formula, case, functional, remark, defect formation energy at the valence band maximum (q = -2) [eV]
β-TaON, "C on the O site, at the allowed chemical potentials that minimize its formation energy", r2SCAN with HSE06 band edges, further charges may be stable, 8.31